First-principles data

At the r²SCAN level, hexagonal CsCr3S3 (space group #176) shows a largest spin moment within a sphere of 3.07 μB.